Simulation summary

crystal & space group & system & functional & δ$_{IS}$ (Np, rel. to NpAl$_{2}$) [mm/s] \\
\hline
Na$_{3}$NpPa$_{2}$Se$_{6}$ & C2/m & recoil-free γ-ray resonance absorption by neptunium-237 & r2SCAN+rVV10 & 22 \\
Ce$_{2}$N$_{6}$NpTa & P2$_{1}$/c & recoil-free γ-ray resonance absorption by neptunium-237 & r²SCAN & -56 \\